{"formula": "MgRuSn4", "sg": "I4/mcm", "xc": "DFT-PBEsol", "conventional cell volume (Z = 4) [Å³]": 519.9}
{"formula": "Sn2GeC5", "sg": "Imm2", "xc": "DFT-r2SCAN", "conventional cell volume [Å³]": 442.3, "number of formula units Z": 4, "volume per atom [Å³]": 13.82}
{"formula": "Zr3Ti3GaBiSb", "sg": "P-6", "xc": "rSCAN", "conventional cell volume (9 atoms) [Å³]": 182.6, "volume per atom [Å³]": 20.29}
{"formula": "SrCaPt6In4", "sg": "P6/mmm", "xc": "DFT-PBEsol", "conventional cell volume [Å³]": 242.9, "number of formula units Z": 1}
{"formula": "SrZrSb2", "sg": "R-3m", "xc": "MACE-MPA-0 (machine-learned potential)", "conventional cell volume (hexagonal axes) [Å³]": 366.6, "number of atoms in the cell": 12, "volume per atom [Å³]": 30.55}
{"formula": "InTaO4", "sg": "Cmcm", "xc": "r²SCAN+rVV10", "conventional cell volume (24 atoms) [Å³]": 348.0}
{"formula": "MgLaNi2Ga2", "sg": "P-3m1", "xc": "vdW-DF-C09", "conventional cell volume (6 atoms) [Å³]": 106.1, "volume per atom [Å³]": 17.69}
{"formula": "Mn2AsP2", "sg": "P63/mmc", "xc": "rev-vdW-DF2", "conventional cell volume (10 atoms) [Å³]": 129.1}
{"formula": "RbTlRe2O8", "sg": "I-4", "xc": "r²SCAN+rVV10", "conventional cell volume (Z = 2) [Å³]": 426.7}
{"formula": "rock salt strontium telluride", "sg": "Fm-3m", "xc": "PET-OMat-S (machine-learned potential)", "conventional cell volume (Z = 4) [Å³]": 304.3}
{"formula": "Ag4LiI5", "sg": "R-3m", "xc": "DFT-PBEsol", "conventional cell volume (hexagonal axes) [Å³]": 800.5, "number of formula units Z": 3, "volume per atom [Å³]": 26.68}
{"formula": "ordered W0.5Mo0.5N", "sg": "P3m1", "xc": "PET-OMAD-S (machine-learned potential)", "conventional cell volume (16 atoms) [Å³]": 158.7, "volume per atom [Å³]": 9.921}